Co1 Sc2 Zn3 (R$\bar{3}$m, no. 166) was studied in r2SCAN + spin-orbit coupling, where its m$_{orb}$(Sc) for M ∥ c equals -0.004 Bohr magnetons, its m$_{orb}$(Co) for M ∥ c equals 0.058 Bohr magnetons, its Sc orbital magnetic moment (spin quantization axis along a) equals -0.002 Bohr magnetons and its Co orbital magnetic moment (spin quantization axis along a) equals 0.070 Bohr magnetons. Within r2SCAN + spin-orbit coupling, Al1 Cr1 Mn1 W1 (F$\bar{4}$3m, no. 216) is found to have a W orbital magnetic moment (spin quantization axis along a) of -0.041 Bohr magnetons, a Mn orbital magnetic moment (spin quantization axis along a) of 0.041 Bohr magnetons and an Al orbital magnetic moment (spin quantization axis along a) of 0.008 Bohr magnetons. Within r2SCAN + spin-orbit coupling, Co1 Mn1 Ni1 Si1 (F$\bar{4}$3m, no. 216) is found to have a Mn orbital magnetic moment (spin quantization axis along a) of 0.007 Bohr magnetons, a Co orbital magnetic moment (spin quantization axis along a) of 0.035 Bohr magnetons and a Ni orbital magnetic moment (spin quantization axis along a) of 0.027 Bohr magnetons. Ag2CoCr2S6 (C2/m) was studied in r2SCAN + spin-orbit coupling, where its Co orbital moment for magnetization along the b axis equals 0.000 Bohr magnetons. Co1 Fe1 Hf1 Sc1 (P4mm, no. 99) was studied in r2SCAN + spin-orbit coupling, where its m$_{orb}$(Hf) for M ∥ c equals -0.002 Bohr magnetons, its m$_{orb}$(Fe) for M ∥ c equals 0.002 Bohr magnetons, its m$_{orb}$(Co) for M ∥ c equals 0.046 Bohr magnetons, its Sc orbital magnetic moment (spin quantization axis along a) equals -0.003 Bohr magnetons and its Hf orbital magnetic moment (spin quantization axis along a) equals -0.003 Bohr magnetons. Co1 Fe1 Ni1 Ti1 (Pmmm, no. 47) was studied in r2SCAN + spin-orbit coupling, where its Fe orbital magnetic moment (spin quantization axis along a) equals 0.048 Bohr magnetons, its Co orbital magnetic moment (spin quantization axis along a) equals 0.045 Bohr magnetons, its Ni orbital magnetic moment (spin quantization axis along a) equals 0.004 Bohr magnetons and its Ti orbital moment for magnetization along the b axis equals -0.005 Bohr magnetons. Cr1 Ir2 Mn1 (P4/mmm, no. 123) was studied in r2SCAN + spin-orbit coupling, where its m$_{orb}$(Cr) for M ∥ c equals 0.024 Bohr magnetons, its m$_{orb}$(Mn) for M ∥ c equals 0.045 Bohr magnetons, its Cr orbital magnetic moment (spin quantization axis along a) equals 0.055 Bohr magnetons and its Mn orbital magnetic moment (spin quantization axis along a) equals 0.068 Bohr magnetons. Fe4 V1 Y1 (F$\bar{4}$3m, no. 216) was studied in r2SCAN + spin-orbit coupling, where its Y orbital magnetic moment (spin quantization axis along a) equals -0.004 Bohr magnetons, its V orbital magnetic moment (spin quantization axis along a) equals -0.045 Bohr magnetons and its Fe orbital magnetic moment (spin quantization axis along a) equals 0.042 Bohr magnetons. Within r2SCAN + spin-orbit coupling, Cu1 Rh1 (R$\bar{3}$m, no. 166) is found to have a m$_{orb}$(Cu) for M ∥ c of 0.003 Bohr magnetons and a Cu orbital magnetic moment (spin quantization axis along a) of 0.001 Bohr magnetons. Co4 Y1 Zr1 (F$\bar{4}$3m, no. 216) was studied in r2SCAN + spin-orbit coupling, where its Y orbital magnetic moment (spin quantization axis along a) equals -0.008 Bohr magnetons, its Zr orbital magnetic moment (spin quantization axis along a) equals -0.017 Bohr magnetons and its Co orbital magnetic moment (spin quantization axis along a) equals 0.069 Bohr magnetons. As1 Cr1 O4 (Cmmm, no. 65) was studied in r2SCAN + spin-orbit coupling, where its Cr orbital moment for magnetization along the b axis equals -0.022 Bohr magnetons and its m$_{orb}$(Cr) for M ∥ c equals -0.029 Bohr magnetons. Within r2SCAN + spin-orbit coupling, ScZr2TiBi2 (I4mm) is found to have a m$_{orb}$(Sc) for M ∥ c of -0.001 Bohr magnetons.